{"formula": "MgCd7O8", "sg": "P3m1", "xc": "r2SCAN+SOC", "remark": "The undoped crystal's own electrons and holes change the coefficient by 10 μV/K or more up to 10¹⁹ per cm³ at 600 K and up to 10²⁰ at 900 K, and the second set's often at heavier doping and lower temperature too. Those values, of which some even have their sign reversed, hang on the gap, and on giving electrons and holes the same relaxation time. r2SCAN usually makes a gap too narrow. HSE06 gives these bands a gap of 1.45 eV", "intrinsic Seebeck coefficient along the a axis at 300 K [μV K⁻¹]": -696, "intrinsic Seebeck coefficient along the a axis at 600 K [μV K⁻¹]": -338, "intrinsic Seebeck coefficient along the a axis at 900 K [μV K⁻¹]": -228, "intrinsic Seebeck coefficient along the c axis at 300 K [μV K⁻¹]": -761, "intrinsic Seebeck coefficient along the c axis at 600 K [μV K⁻¹]": -375, "intrinsic Seebeck coefficient along the c axis at 900 K [μV K⁻¹]": -254}
{"formula": "TiWCoCu", "sg": "Pmmm", "case": "uniaxial strain ε = +2% along [001]", "xc": "MACE-MPA-0 (machine-learned potential)", "min. optical phonon freq. at Γ (imag. as negative) [cm^-1]": 89.59}
{"formula": "Ca2PH", "sg": "P-3m1", "xc": "HSE06", "calculated band gap Eg [eV]": 1.41}
{"formula": "YAu3", "sg": "Pmmn", "xc": "PET-OMat (a learned potential that was trained on PBE), at its own relaxed structure and not DFT's", "ΔHf [eV per atom]": -0.74}
{"formula": "BaAg2CrS4", "sg": "I-42m", "xc": "r2SCAN shifted to the HSE06 gap", "real part of the refractive index at 589 nm with the electric field perpendicular to c": 2.98, "index of refraction along c at a wavelength of 589 nm": 2.67}
{"formula": "Co10GeB3", "sg": "Fm-3m", "xc": "r2SCAN", "Vzz at the Ge nucleus [×10²¹ V/m²]": 0.00, "Vzz at the B nucleus [×10²¹ V/m²]": 0.21, "quadrupole asymmetry parameter for boron": 0.00, "abs(CQ) for B [MHz]": 0.210, "maximum boron nuclear quadrupole resonance (NQR) frequency [MHz]": 0.105}
{"formula": "MgCd3HgS5", "sg": "R3m", "xc": "PBEsol", "min. optical phonon freq. at Γ (imag. as negative) [cm^-1]": 23.82}
{"formula": "lead hydroxide iodide", "sg": "Pnma", "case": "n-type conduction", "xc": "HSE06+SOC", "Seebeck coefficient S at T = 300 K and doping concentration 1e+18 cm⁻³ [μV K⁻¹]": -583, "Seebeck coefficient S at T = 300 K and doping concentration 1e+19 cm⁻³ [μV K⁻¹]": -387, "Seebeck coefficient S at T = 300 K and doping concentration 1e+20 cm⁻³ [μV K⁻¹]": -202, "Seebeck coefficient S at T = 300 K and doping concentration 1e+21 cm⁻³ [μV K⁻¹]": -63}